Computed values

At the PBEsol level, SnV3Ge4 (P-43m) shows a unit cell volume (Z = 1) of 188.9 Å³.
According to PBEsol, Ge₂ZrTiO₆ (P4mm) has a unit cell volume of 130.2 Å³ and a number of formula units Z of 1.
According to HSEsol, V2Ga (I4/mmm) has a unit cell volume (Z = 2) of 79.61 Å³ and a volume per atom of 13.27 Å³.
According to PBE, CsNa₂NbSe₄ (I4̄2m) has a unit cell volume of 550.9 Å³ and a number of atoms in the cell of 16.